Computed values

* monoclinic CInNi (Pm): PET-MAD, harmonic, on a structure that the potential relaxed and DFT didn't lowest optical phonon at Γ (negative if imaginary) by a learned potential 8 cm⁻¹, highest phonon at Γ without the LO shift by a learned potential 1494 cm⁻¹, lowest phonon among the waves that double the cell (negative if imaginary) by a learned potential 1 cm⁻¹, most imaginary phonon (negative, or 0 if there is none) by a learned potential 0 cm⁻¹, top of the phonon spectrum by a learned potential 1558 cm⁻¹, mean phonon frequency by a learned potential 402 cm⁻¹
* Ca2FeMo3O12 (I41/a), element: Fe: a learned potential, harmonic, on a structure that the potential relaxed and DFT didn't lowest optical phonon at Γ (negative if imaginary) by a learned potential 15 cm⁻¹, highest phonon at Γ without the LO shift by a learned potential 911 cm⁻¹, lowest phonon among the waves that double the cell (negative if imaginary) by a learned potential 9 cm⁻¹, most imaginary phonon (negative, or 0 if there is none) by a learned potential 0 cm⁻¹, top of the phonon spectrum by a learned potential 924 cm⁻¹, mean phonon frequency by a learned potential 374 cm⁻¹
* SrAg2SnO4 (P-1): PET-MAD, harmonic, on a structure that the potential relaxed and DFT didn't lowest optical phonon at Γ (negative if imaginary) by a learned potential 8 cm⁻¹, highest phonon at Γ without the LO shift by a learned potential 732 cm⁻¹, lowest phonon among the waves that double the cell (negative if imaginary) by a learned potential -4 cm⁻¹, top of the phonon spectrum by a learned potential 734 cm⁻¹
* PtIn2GeS5 (Cmcm): PET-MAD, harmonic, on a structure that the potential relaxed and DFT didn't lowest optical phonon at Γ (negative if imaginary) by a learned potential 18 cm⁻¹, highest phonon at Γ without the LO shift by a learned potential 398 cm⁻¹, lowest phonon among the waves that double the cell (negative if imaginary) by a learned potential 15 cm⁻¹, most imaginary phonon (negative, or 0 if there is none) by a learned potential 0 cm⁻¹, top of the phonon spectrum by a learned potential 399 cm⁻¹, mean phonon frequency by a learned potential 202 cm⁻¹
* hexagonal Ga19Pt8Sc3 (P6_3/mmc), element: Sc: a learned potential, harmonic, on a structure that the potential relaxed and DFT didn't lowest optical phonon at Γ (negative if imaginary) by a learned potential 40 cm⁻¹, highest phonon at Γ without the LO shift by a learned potential 265 cm⁻¹, lowest phonon among the waves that double the cell (negative if imaginary) by a learned potential 23 cm⁻¹, most imaginary phonon (negative, or 0 if there is none) by a learned potential 0 cm⁻¹, top of the phonon spectrum by a learned potential 266 cm⁻¹, mean phonon frequency by a learned potential 150 cm⁻¹